DFT results

[rVV10] bismuthinite (Bi2S3) (space group Pnma): lowest optical phonon at the zone centre (negative if imaginary) = 16.76 cm⁻¹
[r2SCAN+rVV10] Sr2KAs (space group R-3m) (remark: the magnetic order is undecided): net magnetic moment = 0.15 μB per atom